DFT results

MgPTe3 in R-3 by r²SCAN+rVV10 → phosphorus 3p occupation number per atom 3.2, occupied P 3p band centre relative to the VBM -5.58 eV, tellurium 5s occupation number per atom 1.9, occupied Te 5s band centre relative to the VBM -10.45 eV, tellurium 5p occupation number per atom 4.5, occupied Te 5p band centre relative to the VBM -2.03 eV
Ba3BiI3 in Pm-3m by r²SCAN+rVV10 → iodine 5p occupation number per atom 5.8, occupied I 5p band centre relative to the VBM -3.63 eV
CuGaAl in F-43m by DFT (r2SCAN) → aluminum 3p occupation number per atom 2.1, DOS-weighted average of E − EF over occupied Al 3p states -3.98 eV
AgPdGaO4 in Imma by DFT (r2SCAN) → gallium 4p occupation number per atom 0.7, occupied Ga 4p band centre relative to the VBM -4.84 eV, oxygen 2p occupation number per atom 4.9, occupied O 2p band centre relative to the VBM -4.04 eV
C10H11BrO2 in P21 by r²SCAN+rVV10 → carbon 2p occupation number per atom 2.8, occupied C 2p band centre relative to the VBM -4.75 eV, hydrogen 1s occupation number per atom 0.7, occupied H 1s band centre relative to the VBM -5.02 eV, oxygen 2p occupation number per atom 4.5, occupied O 2p band centre relative to the VBM -3.79 eV
Zr4Nb2Ga3C3 in C2/c by DFT (r2SCAN) → gallium 4p occupation number per atom 2.2, DOS-weighted average of E − EF over occupied Ga 4p states -2.35 eV, carbon 2p occupation number per atom 3.2, DOS-weighted average of E − EF over occupied C 2p states -3.68 eV
CrMn2Co in Fm-3m by DFT (r2SCAN) → chromium 3d occupation number per atom 5.0, DOS-weighted average of E − EF over occupied Cr 3d states -2.93 eV, manganese 3d occupation number per atom 5.7, DOS-weighted average of E − EF over occupied Mn 3d states -2.84 eV, cobalt 3d occupation number per atom 7.9, DOS-weighted average of E − EF over occupied Co 3d states -2.16 eV
ZnVAsO6 in P-31c by DFT (r2SCAN) → zinc 3d occupation number per atom 9.9, occupied Zn 3d band centre relative to the VBM -4.08 eV, vanadium 3d occupation number per atom 2.8, occupied V 3d band centre relative to the VBM -3.48 eV, arsenic 4s occupation number per atom 0.6, occupied As 4s band centre relative to the VBM -9.16 eV
C8H14O4 in P1 by r²SCAN+rVV10 → carbon 2p occupation number per atom 2.8, occupied C 2p band centre relative to the VBM -4.03 eV, hydrogen 1s occupation number per atom 0.6, occupied H 1s band centre relative to the VBM -4.43 eV, oxygen 2p occupation number per atom 4.7, occupied O 2p band centre relative to the VBM -3.27 eV
RbEr2Cu3Se5 in Cmcm by DFT (r2SCAN) → rubidium 4p occupation number per atom 6.0, occupied Rb 4p band centre relative to the VBM -11.29 eV, erbium 5d occupation number per atom 2.0, copper 3d occupation number per atom 9.8, occupied Cu 3d band centre relative to the VBM -2.02 eV, selenium 4p occupation number per atom 4.8
Ti6Pd5Zn in Cmmm by DFT (r2SCAN) → titanium 3d occupation number per atom 2.9, DOS-weighted average of E − EF over occupied Ti 3d states -1.70 eV, palladium 4d occupation number per atom 9.2, DOS-weighted average of E − EF over occupied Pd 4d states -3.81 eV, zinc 3d occupation number per atom 9.9, DOS-weighted average of E − EF over occupied Zn 3d states -7.33 eV
Au2UI8 in P-1 by r²SCAN+rVV10 → gold 5d occupation number per atom 9.6, DOS-weighted average of E − EF over occupied Au 5d states -3.31 eV, uranium 6d occupation number per atom 2.7, uranium 5f occupation number per atom 2.9, DOS-weighted average of E − EF over occupied U 5f states -1.05 eV, iodine 5p occupation number per atom 5.1
Pt8CuGa2 in C2/m by DFT (r2SCAN) → platinum 5d occupation number per atom 9.0, DOS-weighted average of E − EF over occupied Pt 5d states -3.41 eV, copper 3d occupation number per atom 9.7, DOS-weighted average of E − EF over occupied Cu 3d states -2.35 eV, gallium 4s occupation number per atom 1.1, DOS-weighted average of E − EF over occupied Ga 4s states -7.96 eV
C5H22B11NSn in P-1 by r²SCAN+rVV10 → nitrogen 2p occupation number per atom 3.4, occupied N 2p band centre relative to the VBM -5.63 eV, hydrogen 1s occupation number per atom 0.8, occupied H 1s band centre relative to the VBM -3.65 eV, tin 5s occupation number per atom 1.0, occupied Sn 5s band centre relative to the VBM -6.51 eV
ordered K0.5Na1.5AgAs in Pm by DFT (r2SCAN) → potassium 3p occupation number per atom 6.0, occupied K 3p band centre relative to the VBM -14.17 eV, silver 4d occupation number per atom 9.8, occupied Ag 4d band centre relative to the VBM -4.23 eV, arsenic 4s occupation number per atom 1.8, occupied As 4s band centre relative to the VBM -9.82 eV
RbGdMo2O8 (rubidium gadolinium bis(molybdate)) in P-3m1 by DFT (r2SCAN) → rubidium 4p occupation number per atom 6.0, occupied Rb 4p band centre relative to the VBM -7.93 eV, gadolinium 5d occupation number per atom 1.1, occupied Gd 5d band centre relative to the VBM -2.33 eV, gadolinium 4f occupation number per atom 7.1, occupied Gd 4f band centre relative to the VBM -1.60 eV
CaScMg2Pd4 in R-3m by DFT (r2SCAN) → scandium 3d occupation number per atom 1.8, DOS-weighted average of E − EF over occupied Sc 3d states -2.66 eV, palladium 4d occupation number per atom 9.5, DOS-weighted average of E − EF over occupied Pd 4d states -3.21 eV
CoRuSe2 in P-4m2 by r²SCAN+rVV10 → cobalt 3d occupation number per atom 7.9, DOS-weighted average of E − EF over occupied Co 3d states -1.97 eV, ruthenium 4d occupation number per atom 7.2, DOS-weighted average of E − EF over occupied Ru 4d states -3.34 eV, selenium 4p occupation number per atom 4.2, DOS-weighted average of E − EF over occupied Se 4p states -5.12 eV
Nb2Mo4Ge3C3 in C2/c by DFT (r2SCAN) → germanium 4p occupation number per atom 2.7, DOS-weighted average of E − EF over occupied Ge 4p states -3.66 eV, carbon 2p occupation number per atom 3.1, DOS-weighted average of E − EF over occupied C 2p states -5.29 eV
FePTe in P21/c by DFT (r2SCAN) → iron 3d occupation number per atom 7.1, occupied Fe 3d band centre relative to the VBM -1.44 eV, phosphorus 3p occupation number per atom 3.5, occupied P 3p band centre relative to the VBM -3.57 eV, tellurium 5s occupation number per atom 1.8, occupied Te 5s band centre relative to the VBM -11.63 eV
Cu3Si (tricopper silicide) in I4/mmm by DFT (r2SCAN) → copper 3d occupation number per atom 9.7, DOS-weighted average of E − EF over occupied Cu 3d states -3.83 eV, silicon 3p occupation number per atom 3.5, DOS-weighted average of E − EF over occupied Si 3p states -4.65 eV
Y2Ru2Sn2C in C2/m by DFT (r2SCAN) → tin 5p occupation number per atom 2.9, DOS-weighted average of E − EF over occupied Sn 5p states -2.98 eV, carbon 2p occupation number per atom 3.0, DOS-weighted average of E − EF over occupied C 2p states -4.65 eV
Sr2Pd3PtZn4 in P-4m2 by DFT (r2SCAN) → palladium 4d occupation number per atom 9.7, DOS-weighted average of E − EF over occupied Pd 4d states -3.07 eV, platinum 5d occupation number per atom 9.4, DOS-weighted average of E − EF over occupied Pt 5d states -3.08 eV, zinc 3d occupation number per atom 10, DOS-weighted average of E − EF over occupied Zn 3d states -7.30 eV
MgTiMoO6 in P42nm by DFT (r2SCAN) → titanium 3d occupation number per atom 1.9, occupied Ti 3d band centre relative to the VBM -3.64 eV, molybdenum 4d occupation number per atom 3.3, occupied Mo 4d band centre relative to the VBM -4.82 eV, oxygen 2p occupation number per atom 4.9, occupied O 2p band centre relative to the VBM -2.81 eV
Ba2Pd3PtSn4 in P-4m2 by DFT (r2SCAN) → tin 5s occupation number per atom 1.5, DOS-weighted average of E − EF over occupied Sn 5s states -7.35 eV, tin 5p occupation number per atom 2.9, DOS-weighted average of E − EF over occupied Sn 5p states -2.69 eV
LuOAt in P4/nmm by r²SCAN+rVV10 → lutetium 5d occupation number per atom 1.3, occupied Lu 5d band centre relative to the VBM -3.81 eV, lutetium 4f occupation number per atom 14, occupied Lu 4f band centre relative to the VBM -3.97 eV, oxygen 2p occupation number per atom 4.9, occupied O 2p band centre relative to the VBM -4.01 eV
TaNi2Te2Se in P21/m by r²SCAN+rVV10 → nickel 3d occupation number per atom 8.9, DOS-weighted average of E − EF over occupied Ni 3d states -1.98 eV, tantalum 5d occupation number per atom 4.1, DOS-weighted average of E − EF over occupied Ta 5d states -3.12 eV, tellurium 5s occupation number per atom 1.8, DOS-weighted average of E − EF over occupied Te 5s states -11.69 eV
MnSb2O6 in P42/mnm by r²SCAN+U → oxygen 2p occupation number per atom 5.1, occupied O 2p band centre relative to the VBM -4.34 eV
In2CrTe4 in P-3m1 by r²SCAN+rVV10 → indium 5s occupation number per atom 1.2, DOS-weighted average of E − EF over occupied In 5s states -6.97 eV, indium 5p occupation number per atom 1.7, chromium 3d occupation number per atom 4.8, DOS-weighted average of E − EF over occupied Cr 3d states -2.24 eV, tellurium 5s occupation number per atom 1.7
C22H18N4O2 in P-1 by r²SCAN+rVV10 → nitrogen 2p occupation number per atom 3.3, occupied N 2p band centre relative to the VBM -4.41 eV
K4LaAc3Se8 in R-3m by r²SCAN+rVV10 → potassium 3p occupation number per atom 6.0, occupied K 3p band centre relative to the VBM -12.66 eV, lanthanum 5d occupation number per atom 1.7, lanthanum 4f occupation number per atom 0.2, occupied La 4f band centre relative to the VBM -0.50 eV, actinium 6d occupation number per atom 1.8
Ag3Au4Ge in I4/mmm by DFT (r2SCAN) → silver 4d occupation number per atom 9.9, DOS-weighted average of E − EF over occupied Ag 4d states -4.71 eV, gold 5d occupation number per atom 9.7, DOS-weighted average of E − EF over occupied Au 5d states -4.47 eV, germanium 4s occupation number per atom 1.8, DOS-weighted average of E − EF over occupied Ge 4s states -8.19 eV